When FeCu3Ni3 (space group I4mm) is calculated with EAM (force field), the C44 is 95.78 GPa, the Poisson's ratio (Voigt–Reuss–Hill average) is 0.307, the longitudinal wave velocity of the polycrystalline aggregate is 5.091 km s⁻¹, the polycrystalline transverse sound velocity is 2.686 km s⁻¹ and the Debye temperature from elastic constants is 396.8 K.
When GaIrNb6 (space group #200) is calculated with r2SCAN meta-GGA, the density of states at the Fermi energy is 0.84 per eV per atom.
When Sn3NiBa2 (space group #69) is calculated with r2SCAN meta-GGA, the barium 5d density of states at the Fermi energy per eV per barium atom is 0.50, the nickel 3d density of states at the Fermi energy per eV per nickel atom is 1.01, the tin 5s density of states at the Fermi energy per eV per tin atom is 0.017 and the tin 5p density of states at the Fermi energy per eV per tin atom is 0.52.
We ran r2SCAN+rVV10 on (Si0.55Ge0.45)O2 glass (remark: a learned potential made the glass; the cells have voids) and found that its density d is 2.83 g/cm3.
When LaAl2CmO6 (space group #44) is calculated with HSE06 hybrid DFT, the theoretical energy gap is 4.85 eV.
When Nb2Pb2BaO8 (space group #160) is calculated with r2SCAN meta-GGA, the formation energy per atom is -2.50 eV per atom.
When GaAlTe5 (space group #82) is calculated with GGA-PBEsol, the static relative permittivity is 23.1.
When BiSn3Zn4Ba2 (space group #115) is calculated with r2SCAN meta-GGA, the barium 5d density of states at the Fermi energy per eV per barium atom is 0.14, the zinc 3d density of states at the Fermi energy per eV per zinc atom is 0.006, the tin 5s density of states at the Fermi energy per eV per tin atom is 0.019, the tin 5p density of states at the Fermi energy per eV per tin atom is 0.33, the bismuth 6s density of states at the Fermi energy per eV per bismuth atom is 0.032 and the bismuth 6p density of states at the Fermi energy per eV per bismuth atom is 0.27.
We ran r2SCAN with HSE06 band edges on a Mg(Zn) center in ZnCdMg6O8 (space group #123) (at the allowed chemical potentials that minimize its formation energy) (remark: Its formation energy is below zero at every Fermi level, so either the crystal takes up this defect in bulk, or a competing phase that would limit it isn't listed) and found that its formation energy in the 0 charge state with the Fermi level at the valence band maximum is -0.29 eV.
We ran r2SCAN meta-GGA on CuRh5Mn2B2 (space group #127) and found that its average volume per atom is 12.3 Å3/atom.
We ran r2SCAN meta-GGA on a (110)-oriented cubic Laves phase Pt2Sr surface (top layer SrPt, then Pt) and found that its work function φ is 2.77 eV.
We ran r2SCAN+rVV10 with HSE06 band edges on the CaF2(111)/YOF(0001) heterointerface and found that its ΔEv (CaF2 relative to YOF) is -2.80 eV and its ΔEc (CaF2 relative to YOF) is 0.0330 eV.
When WV2 (space group #164) is calculated with r2SCAN meta-GGA, the plasma frequency is 6.08 eV, the rms Fermi velocity ⟨v_F²⟩^(1/2) is 4.23 ×10⁵ m/s, the resistivity–mean free path product (ρλ) is 6.28 ×10⁻¹⁶ Ω m², the minimum plasma energy ħω_p is 6.03 eV, the maximum Drude plasma frequency is 6.10 eV and the ρ × λ (best axis) is 6.19 ×10⁻¹⁶ Ω m².
When PtZrSe4 (space group #10) is calculated with HSE06 hybrid DFT, the theoretical smallest direct gap is 1.132 eV.
When P42/mnm MgF2(110) on I4/mmm Ba2ZnN2(110) is calculated with r2SCAN+rVV10, the separation work is 0.431 J/m^2, the closest atomic contact across the interface is 2.93 angstrom and the interface dipole is 0.128 eV.
When a Zn(Sc) center in scandium(III) iodide (space group #148) is calculated with r2SCAN+rVV10 with HSE06 band edges (remark: further charges may be stable), the spectral width of the emission at room temperature (e⁻ capture, initial q = 0) is 0.51 eV.
When Zn8Ni4Li (space group #139) is calculated with r2SCAN, Reuss's bound at 300 K, the BR (300 K, r2SCAN) is 99.9 GPa.
We ran r2SCAN+U on Mn7AgO12 (space group #204) and found that its Js is 1.53 T and its P(EF) is 100 %.
We ran r2SCAN meta-GGA on Th3Cu2S7 (space group #14) and found that its shear elastic modulus is 23 GPa and its Young modulus is 63 GPa.
In the lab, DyBi (Fm-3m) shows a formation enthalpy of -45 kcal/mol, or -0.976 eV/atom (NaCl type). We ran r2SCAN meta-GGA on rock-salt dysprosium monobismuthide and found that its formation energy per atom is -1.11 eV per atom.
We ran GGA-PBEsol on V2WTaC4 (space group #156) (remark: without LO-TO splitting) and found that its top zone-centre optical mode is 734 cm⁻¹.
When a S(i) center in Bi3AcS6 (space group #11) is calculated with r2SCAN+rVV10 with HSE06 band edges (remark: further charges may be stable), the ε(+4/+3) − Ev is 0.26 eV, the Ec − ε(+4/+3) is 1.78 eV, the ε(+3/+2) − Ev is 0.32 eV, the Ec − ε(+3/+2) is 1.72 eV, the ε(+2/0) − Ev is 0.89 eV and the Ec − ε(+2/0) is 1.15 eV.
When Ba3BAsS7 (space group #62) (for T = 300 K) is calculated with r2SCAN+rVV10, the median MFP of heat-carrying phonons is 9.1 nm, the median group velocity vg of the heat carriers is 1.8 km s⁻¹ and the median lifetime of the phonons responsible for heat conduction is 4.6 ps.
When PtYSr2O6 (space group #14) is calculated with r2SCAN meta-GGA, the √⟨u_a²⟩ of Sr at 298 K is 0.090 angstrom, the rms vibrational amplitude of Sr in the b direction at 298 K is 0.093 angstrom, the u_rms of Sr along c at 298 K is 0.090 angstrom, the √⟨u_a²⟩ of Y at 298 K is 0.064 angstrom, the rms vibrational amplitude of Y in the b direction at 298 K is 0.063 angstrom and the u_rms of Y along c at 298 K is 0.064 angstrom.